First-principles data

WC (11$\bar{2}$0) on top of GaAsO$_4$ (01$\bar{1}$2); r²SCAN+rVV10; minimum distance across the interface d$_{min}$ 2.09 Å
ZrSi$_2$ (001) on top of Si$_3$Ge (112) [diamond structure (110)]; r²SCAN+rVV10; minimum distance across the interface d$_{min}$ 2.32 Å; dipole potential step across the interface -0.27 eV
Pm-3m Pd3Sn(110) on I41/amd TiO2(112); r²SCAN+rVV10; minimum distance across the interface d$_{min}$ 2.09 Å; dipole potential step across the interface -1.10 eV
Cu$_3$TaTe$_4$ (110) on top of AlSb (110); r²SCAN+rVV10; minimum distance across the interface d$_{min}$ 2.53 Å
Fdd2 PdF4(100) on Pnma LaGaO3(110); r²SCAN+rVV10; minimum distance across the interface d$_{min}$ 1.90 Å
AlB$_2$ (10$\bar{1}$2) on top of InP (100), coincidence cell 2; r²SCAN+rVV10; minimum distance across the interface d$_{min}$ 2.00 Å; dipole potential step across the interface -0.784 eV
F-43m AlAs(100) on F-43m CuBr(100), fit 2; r²SCAN+rVV10; closest atomic contact across the interface 2.28 Å
V$_3$B$_2$ (100) on top of AlP (110); r²SCAN+rVV10; minimum distance across the interface d$_{min}$ 2.11 Å; dipole potential step across the interface -0.34 eV
Cu$_3$TaS$_4$ (110) on top of Sb$_2$Se$_3$ (101); r²SCAN+rVV10; minimum distance across the interface d$_{min}$ 2.27 Å
Sr (10$\bar{1}$1) on top of Ba$_2$CaWO$_6$ (001); r²SCAN+rVV10; minimum distance across the interface d$_{min}$ 2.46 Å; dipole potential step across the interface 0.431 eV
PtSb (10$\bar{1}$0) on top of LiC (011); r²SCAN+rVV10; minimum distance across the interface d$_{min}$ 2.18 Å; dipole potential step across the interface 1.28 eV
YRh$_2$ (111) on top of TcP$_3$ (100); r²SCAN+rVV10; minimum distance across the interface d$_{min}$ 2.39 Å; dipole potential step across the interface -1.28 eV